With r2SCAN, we obtain for MgAlCm3S7 (P6_3) an energy above hull of 4 meV/atom, a cohesive energy of 5.08 eV/atom, a density of 6.47 g/cm³, a net moment of 0.00 μB per formula unit and a formation energy with spin-orbit coupling of -1.952 eV/atom.
With r2SCAN+U, we obtain for NiCr(PO4)2 (P21/m) an energy above hull of 66 meV/atom and a density of 3.79 g/cm³.
Calculations on YVO4 (Cmcm) with r2SCAN yield an energy above hull of 97 meV/atom, a cohesive energy of 6.56 eV/atom and a density of 3.78 g/cm³. In the lab, YVO4 (I41/amd) shows a density of 4.22 g/cm³ (298 K).
Calculations on Na2GeOS2 (Cmc2_1) with r2SCAN yield an energy above hull of 0.0 meV/atom, a cohesive energy of 3.80 eV/atom and a density of 2.64 g/cm³.
With r2SCAN+U, we obtain for CsPb2MoF8 (P-1) an energy above hull of 67 meV/atom, a density of 5.97 g/cm³ and a formation energy with spin-orbit coupling of -2.623 eV/atom.
Calculations on Ba2TeF2 (I4/mmm) with r2SCAN+rVV10 yield an energy above hull of 0.0 meV/atom, a cohesive energy of 5.15 eV/atom, a density of 5.54 g/cm³ and a formation energy with spin-orbit coupling of -3.396 eV/atom.
Calculations on KSb2O4H2Te2 (R-3) with r2SCAN yield an energy above hull of 0.0 meV/atom, a cohesive energy of 3.55 eV/atom, a density of 4.75 g/cm³ and a formation energy with spin-orbit coupling of -1.128 eV/atom.
Calculations on LiGa2NbO6 (C2/c) with r2SCAN yield an energy above hull of 48 meV/atom, a cohesive energy of 5.48 eV/atom and a density of 4.93 g/cm³.
Calculations on Cd3Ge5Cl16 (Cm) with r2SCAN+rVV10 yield an energy above hull of 54 meV/atom, a cohesive energy of 2.97 eV/atom and a density of 3.20 g/cm³.
With r2SCAN+rVV10, we obtain for C22H28K2O14 (P-1) an energy above hull of 125 meV/atom, a cohesive energy of 4.81 eV/atom and a density of 1.59 g/cm³.
With r2SCAN+rVV10, we obtain for SnN2H6F4 (P2_1/c) an energy above hull of 0.0 meV/atom, a cohesive energy of 3.76 eV/atom, a density of 3.24 g/cm³ and a formation energy with spin-orbit coupling of -1.406 eV/atom.
With r2SCAN+U, we obtain for CrBaF5 (C2/c) an energy above hull of 95 meV/atom and a density of 3.86 g/cm³.
Calculations on TbO2H2Cl (P2_1/m) with r2SCAN (remark: 4f levels left out) yield an energy above hull of 0.0 meV/atom and a density of 5.30 g/cm³.
Calculations on CdRbP (P-6m2) with r2SCAN+rVV10 yield an energy above hull of 22 meV/atom, a cohesive energy of 2.35 eV/atom and a density of 4.28 g/cm³.
With r2SCAN+U, we obtain for CoP2O7 (P2_1/c) an energy above hull of 129 meV/atom and a density of 3.39 g/cm³.
With r2SCAN+rVV10, we obtain for TeSe3O (P1) an energy above hull of 111 meV/atom, a cohesive energy of 2.92 eV/atom, a density of 4.94 g/cm³ and a formation energy with spin-orbit coupling of -0.222 eV/atom.
With r2SCAN+rVV10, we obtain for Nb3SBr4Cl3 (P3m1) an energy above hull of 0.0 meV/atom, a cohesive energy of 4.43 eV/atom and a density of 4.64 g/cm³.
Calculations on BaIn2Se4 (I422) with r2SCAN+rVV10 yield an energy above hull of 28 meV/atom, a cohesive energy of 3.84 eV/atom and a density of 5.23 g/cm³.
With r2SCAN+rVV10, we obtain for PaAuBa2S5 (Cmc2_1) an energy above hull of 39 meV/atom, a cohesive energy of 5.22 eV/atom, a density of 6.12 g/cm³ and a formation energy with spin-orbit coupling of -1.832 eV/atom.
Calculations on Cr3KO5 (C2/m) with r2SCAN+U yield an energy above hull of 0.0 meV/atom and a density of 4.47 g/cm³.
Calculations on stannous carbonate (SnCO3) (Pnma) with r2SCAN+rVV10 yield an energy above hull of 174 meV/atom, a cohesive energy of 5.36 eV/atom, a density of 4.35 g/cm³ and a formation energy with spin-orbit coupling of -1.407 eV/atom.
With r2SCAN, we obtain for AgKO (I4/mmm) an energy above hull of 0.0 meV/atom, a cohesive energy of 3.07 eV/atom and a density of 4.11 g/cm³. In experiments on AgKO (tetragonal, I-4), the density is 4.01 g/cm³ (directly measured density).
Calculations on SnInCsCl6 (P312) with r2SCAN+rVV10 yield an energy above hull of 67 meV/atom, a cohesive energy of 3.20 eV/atom, a density of 3.01 g/cm³ and a formation energy with spin-orbit coupling of -1.558 eV/atom.
With r2SCAN, we obtain for Ta6Ba3Si4O26 (P-62m) an energy above hull of 0.0 meV/atom, a cohesive energy of 6.98 eV/atom, a density of 6.15 g/cm³ and a formation energy with spin-orbit coupling of -3.229 eV/atom.